Simulation summary

Q: What does r2SCAN with the gap of HSE06, with independent particles give for SrAlGeH (space group P3m1)?
A: The imaginary refractive index k of the film at 193 nm is 2.18 and the film n at 193 nm is 0.96.

Task: estimate the r2SCAN, with independent particles result for La2Ni3Rh (space group R-3m).
Answer: imaginary refractive index k of the film at 193 nm 2.29, film n at 193 nm 0.87 and thickness for OD 3 at 193 nm 50 nm